DFT results

ZrNb5N6 (R32)
functional: PBEsol
unit cell volume (hexagonal axes): 390.9 Å³
number of atoms in the cell: 36
volume per atom: 10.86 Å³